* HfTa2Mo2C5 in C2/m: MACE-MPA-0 (machine-learned potential) cell volume V (20 atoms) 223.6 Å³
* ScNbRu4 in F-43m: GGA-PBEsol cell volume V (24 atoms) 371.3 Å³, volume per atom 15.47 Å³